First-principles data

r²SCAN+rVV10 with HSE06 band edges gives a Sb_Se center in CsTeSe3 (space group P2_1/c) (4e site (0.45, 0.2, 0.58)) a PL band width W(300 K) for electron capture by the 0 state of 0.30 eV.
r²SCAN+rVV10 predicts that Sc3Te4 (space group R3m) has a Fermi-level DOS including spin-orbit effects of 0.34 per eV per atom.
r²SCANh predicts that ordered Cd0.5Zn0.5GeP2 (space group I-4) has a formation energy per atom of -0.23 eV/atom.
r²SCAN gives Hf3Fe2In (space group P4/mmm) a volume per atom of 17.9 Å³/atom.
r²SCAN gives Ag3SnSe3 (space group R-3) an elastic constant C11 of 52.9 GPa, an elastic constant C12 of 33.1 GPa, an elastic constant C13 of 28.8 GPa, an elastic constant C33 of 79.5 GPa, an elastic constant C44 of 28.6 GPa and an elastic constant C14 of 0.4 GPa.
DD-RSH-CAM predicts that an Al_i center in HfSiO4 (space group I4_1/amd) has an average phonon energy for hole capture in charge state 0 of 77 meV and a luminescence band maximum for radiative capture of a hole by the defect with charge 0 of 6.24 eV.
PBEsol predicts that ordered Fr3TeSe0.5S0.5 (space group P3) has a lowest zone-centre optic mode frequency (negative when imaginary) of 33.00 cm⁻¹, a one-third of the trace of the high-frequency dielectric tensor of 4.579 and a long-wavelength index of refraction (isotropic average) of 2.140.
r²SCAN+D4 predicts that a (0001)-oriented Sb2Po2Te surface (space group R-3m) has a VBM depth below vacuum of 4.60 eV.
r²SCAN gives KNaMoO4 (space group P2_1/m) a hole mass along the b-axis of 2.4 mₑ.
PET-OMat-S (machine-learned potential) gives the (100) surface of ScPtCu (space group I4mm) (6.7 Å film) a surface energy γ of 1.61 J/m^2.
r²SCAN+rVV10 gives the (001) surface of BiIn3Te4 (space group I4/mmm) a surface energy γ of 0.36 J/m^2.
r²SCAN predicts that HfTiC (space group C2/m) has a real dielectric function ε_1(633 nm) of -0.32 and an imaginary part of the dielectric function at 633 nm of 15.
r²SCAN predicts that Rb2SiAs2 (space group Ibam) has an aa component of the lattice thermal conductivity tensor at 300 K (BTE with r2SCAN force constants) of 0.80 W/mK, a κ_lat,b (300 K, BTE, r2SCAN) of 0.66 W/mK, a phonon thermal conductivity along the c axis at 300 K from r2SCAN Boltzmann transport calculations of 2.44 W/mK, a Λ_50 at 300 K (phonon BTE, r2SCAN) of 16.0 nm, a direction-averaged phonon thermal conductivity of the isotopically pure crystal at 300 K from the Boltzmann transport equation with r2SCAN of 1.31 W/mK and a four-phonon (4ph) share of scattering among the phonons responsible for heat transport at 300 K from the Peierls–Boltzmann equation in r2SCAN of 10.4 %.
r²SCAN predicts that MgZrNi2Sb2 (space group I-42d) has a zirconium 4d occupation number per atom of 3.2, an occupied Zr 4d band centre relative to the VBM of -2.78 eV, a nickel 3d occupation number per atom of 9.0, an occupied Ni 3d band centre relative to the VBM of -2.38 eV, an antimony 5s occupation number per atom of 1.6 and an occupied Sb 5s band centre relative to the VBM of -10.39 eV.
r²SCAN+U gives colquiriite-type LiCaCrF6 a magnetic polarization J of 0.32 T.
r²SCAN gives Sr2CuZn2P3 (space group P6_3/mmc) a Pugh's ratio B/G of 1.45, a longitudinal speed of sound of 5.40 km/s, a transverse sound velocity of 3.24 km/s, a Debye sound velocity v_D of 3.59 km/s, a T_D of 390 K and a minimum lattice thermal conductivity of 0.88 W/mK.